Simulation summary

Task: estimate the r²SCAN result for LaRhP (space group P213).
Answer: lightness in the CIE L*a*b* color space 78, CIELAB a* -4, b* coordinate in CIELAB colour space 7 and colour coordinate C* (CIELAB) 8

Q: What does r²SCAN give for Nb₂₁S₈ (space group I4/m, #87) (at 600 K)?
A: The third-order anharmonic force in classically sampled thermal configurations as a percent of the harmonic force is 21, the percentage contribution of four-phonon processes to the scattering of heat-carrying phonons is 8 and the percentage contribution of tunneling to thermal conductivity is 8.

Q: What does r2SCAN+rVV10 give for a Pm3̄m NiAl(110)/P4/nmm LaOF(101) junction?
A: The minimum interfacial distance is 1.83 Å and the interface dipole potential step ΔV is 1.63 eV.

Task: estimate the r2SCAN with HSE06 band edges result for the point defect Hᵢ in ordered Hg₀.₅Cd₀.₅O (space group R3̄m, #166) (in equilibrium with the phases into which the crystal would decompose).
Answer: energy of formation for net charge +1 with the electron chemical potential at the VBM -0.53 eV and energy of formation for net charge 0 with the electron chemical potential at the VBM 1.32 eV

Q: What does r2SCAN with HSE06 band edges give for C on N's site in Ca6GaN5 (space group P63/mcm) (site 6g at 0.7 0 0.25, in the growth that favours it most)?
A: The energy of formation for net charge +1 with the electron chemical potential at the VBM is 2.09 eV, the energy of formation for net charge 0 with the electron chemical potential at the VBM is 2.57 eV and the energy of formation for net charge -1 with the electron chemical potential at the VBM is 4.04 eV.

Task: estimate the r²SCAN result for Zn₈Al (space group I4/mmm, #139).
Answer: shortest Al–Al bond length 2.57 Å and shortest Zn–Zn bond length 2.57 Å

Task: estimate the PBEsol result for HgZn₃S₃Te (space group R3m, #160) (-0.8% biaxial strain in the (0001) plane).
Answer: computed E_gap 0.0 eV

Q: What does r²SCAN give for RbZnInO₃ (space group P2₁/m, #11)?
A: The energy above the convex hull is 88 meV per atom, the cohesive energy per atom is 3.81 eV per atom and the density is 5.26 g cm⁻³.